DFT results

[r2SCAN+rVV10] ZrIr3(100) on TaC(100): work of separation W_sep = 3.93 J/m², shortest film–substrate distance = 2.19 Å, contact potential difference Φ(ZrIr3) − Φ(TaC) = 1.61 eV
[r2SCAN+rVV10] CrB4(001) on Nb3Si(110): work of separation W_sep = 5.10 J/m², shortest film–substrate distance = 2.25 Å, contact potential difference Φ(CrB4) − Φ(Nb3Si) = 0.59 eV
[r2SCAN+rVV10] cubic ZnS(110) on Bi2GeO5(100), coincidence cell 2: work of separation W_sep = 0.505 J/m², shortest film–substrate distance = 1.99 Å, interfacial dipole shift = -0.0983 eV
[r2SCAN+rVV10] Al2TiO5(010) on InGaP2(100) [zincblende (110)]: work of separation W_sep = 0.37 J/m², shortest film–substrate distance = 2.25 Å, interfacial dipole shift = -0.03 eV
[r2SCAN+rVV10] Cmcm SnSe(010) on Pnma LaYO3(001): work of separation W_sep = 0.82 J/m², shortest film–substrate distance = 2.17 Å, interfacial dipole shift = 0.92 eV
[r2SCAN+rVV10] LaSn3(100) on GeS(001) (remark: this method failed a lab check: work of separation): work of separation W_sep = 0.70 J/m²
[r2SCAN+rVV10] Pnma Sb2S3(100) on I-42d ZnGeAs2(110): work of separation W_sep = 0.50 J/m², shortest film–substrate distance = 2.28 Å, interfacial dipole shift = -0.42 eV
[r2SCAN+rVV10] LiGa(111) on SiS2(100) (remark: this method failed a lab check: work of separation): work of separation W_sep = 0.214 J/m²
[r2SCAN+rVV10] Ag2SeO4(001) on Mg3Nb6O11(0001): work of separation W_sep = 1.91 J/m², shortest film–substrate distance = 1.94 Å, interfacial dipole shift = 2.04 eV
[r2SCAN+rVV10] Co2AlSi2(0001) on Cu(111), coincidence cell 2: work of separation W_sep = 3.01 J/m², shortest film–substrate distance = 2.17 Å, contact potential difference Φ(Co2AlSi2) − Φ(Cu) = 0.0708 eV
[r2SCAN+rVV10] Te(10-10) on CsN3(112): work of separation W_sep = 0.270 J/m², shortest film–substrate distance = 3.01 Å, interfacial dipole shift = 0.801 eV
[r2SCAN+rVV10] Ag(111) in contact with TaSi2(11−21): work of separation W_sep = 2.21 J/m², work of adhesion (lesser of the work of separation and twice the metal surface energy) = 2.21 J/m², equilibrium contact angle = 39 degrees, separation between the metal and substrate slabs = 2.09 Å
[r2SCAN+rVV10] AgMg(110) in contact with polar orthorhombic hafnia-structured ZrO2(210) (remark: this method failed a lab check: a work of adhesion's change between two substrates): work of separation W_sep = 1.37 J/m², work of adhesion (lesser of the work of separation and twice the metal surface energy) = 1.37 J/m², equilibrium contact angle = 75 degrees
[r2SCAN+rVV10] TiS3(001) on CsN3(101): work of separation W_sep = 0.22 J/m², shortest film–substrate distance = 3.10 Å, interfacial dipole shift = 0.07 eV
[r2SCAN+rVV10] Cu2SiS3(010) on tetragonal ZrO2(100): work of separation W_sep = 1.58 J/m², shortest film–substrate distance = 1.66 Å, interfacial dipole shift = 2.51 eV
[r2SCAN+rVV10] BeTe(100) on Sr2TiO4(001), coincidence cell 2: work of separation W_sep = 1.74 J/m², shortest film–substrate distance = 1.50 Å, interfacial dipole shift = 4.08 eV